DFT results

| Compound | Space group | System | Method | Remark | Result |
|---|---|---|---|---|---|
| Co<sub>2</sub>Ru | Fd-3m, No. 227 | - | r²SCAN, with independent particles | - | imaginary part of the film's refractive index at 193 nm 1.89; real part of the film's complex refractive index at 193 nm 0.88; thickness for OD 3 at 193 nm 60 nm |
| Rb<sub>2</sub>TmYS<sub>4</sub> | P2/m, No. 10 | - | HSE06 | 4f levels left out | calculated band gap E<sub>g</sub> 3.24 eV |
| Ba2TiO4 | P21/c | F on O's site, site 4e at 0.28 0.01 0.57, in the growth that favours it most | r²SCAN with HSE06 band edges | further charges may be stable | defect formation energy with E<sub>F</sub> halfway between the VBM and CBM -0.38 eV |
| Tl3Mg2ZnF9 | P-3m1 | - | HSE06 | - | calculated minimum vertical gap between the valence and conduction bands 5.28 eV; calculated band gap with SOC 4.95 eV; calculated direct band gap with SOC 5.09 eV |